Calculated properties

PBEsol run on Tl₂Cs₂BrCl₅ [I4mm, No. 107] finished: unit cell volume = 691.0 Å³, number of atoms in the cell = 20, volume per atom = 34.55 Å³
PBEsol run on intermetallic MgHf₄Co₅ [P4/mmm, No. 123] finished: unit cell volume = 147.4 Å³, number of atoms in the cell = 10
r2SCAN+rVV10 run on rubidium copper manganese telluride Rb₂Cu₂MnTe₄ [C2/m, No. 12] finished: unit-cell volume = 533.7 Å³, number of atoms in the cell = 18
r2SCAN run on MgZrO3 [R32] finished: unit cell volume (hexagonal axes, 30 atoms) = 371.7 Å³, volume per atom = 12.39 Å³
r2SCAN run on titanium silicide TiSi [Cmmm, No. 65] finished: conventional cell volume = 57.61 Å³, number of atoms in the cell = 4
MACE-MPA-0 (machine-learned potential) run on FeVO3 [R3c] finished: volume of the conventional unit cell (hexagonal axes) = 325.6 Å³, number of formula units Z = 6
vdW-DF run on scandium copper silver selenide Sc₂CuAgSe₄ [Cm, No. 8] finished: unit cell volume = 397.0 Å³, number of formula units Z = 2
HSE06 run on strontium gold phosphide SrAuP [Cmcm, No. 63] finished: volume of the unit cell (12 atoms) = 277.0 Å³, volume per atom = 23.08 Å³
PBE run on cubic TiSrO₃ [Pm-3m, No. 221] finished: unit cell volume (5 atoms) = 61.34 Å³, volume per atom = 12.27 Å³
r2SCAN+D4 run on BiLaOSe₂ [P4/nmm, No. 129] finished: cell volume V = 250.0 Å³, number of formula units Z = 2
MACE-MPA-0 (machine-learned potential) run on calcium aluminum tantalum oxide Ca₂AlTaO₆ [P4/mmm, No. 123] finished: unit cell volume = 119.1 Å³, number of atoms in the cell = 10
r2SCAN run on TiMo3N4 [Pm-3m] finished: volume of the conventional unit cell (Z = 1) = 80.64 Å³
r2SCAN+rVV10 run on silver indium aluminum telluride AgInAl₄Te₈ [C2, No. 5] finished: unit cell volume (28 atoms) = 893.5 Å³, volume per atom = 31.91 Å³
HSE06 run on TlTi₁₁Ge₁₁TaO₄₈ [Amm2, No. 38] finished: cell volume V = 1449 Å³, number of formula units Z = 2
r2SCAN run on mercury plutonium fluoride Hg₂PuF₈ [C2, No. 5] finished: unit cell volume (22 atoms) = 330.9 Å³, volume per atom = 15.04 Å³
r2SCAN+rVV10 run on C₁₀H₁₀Br₄I₂N₂O₂U [P-1, No. 2] finished: cell volume (Z = 1) = 493.5 Å³, volume per atom = 15.92 Å³
PBEsol run on Se [P3₁21, No. 152] finished: cell volume V = 72.03 Å³, number of atoms in the cell = 3, volume per atom = 24.01 Å³
PBEsol run on GaIn₃B₂As₆ [P3m1, No. 156] finished: unit-cell volume = 265.8 Å³, number of atoms in the cell = 12
PBE run on Cu₄OS [P-43m, No. 215] finished: unit cell volume (Z = 1) = 99.69 Å³
r2SCAN run on Ga₅AsSb₄ [I-4, No. 82] finished: conventional cell volume = 550.2 Å³, number of atoms in the cell = 20
optB88-vdW run on intermetallic ScPt₂Ga [P4/mmm, No. 123] finished: cell volume = 66.43 Å³, number of formula units Z = 1
r2SCANh run on BaNd2ZnO5 [I4/mcm] finished: unit cell volume = 527.0 Å³, number of atoms in the cell = 36, volume per atom = 14.64 Å³
r2SCAN run on Ta4Co6Rh5Ir [I-4m2] finished: volume of the unit cell (32 atoms) = 429.8 Å³
r2SCAN run on NaBiTi2O6 [C2/m] finished: volume of the unit cell = 305.2 Å³, number of atoms in the cell = 20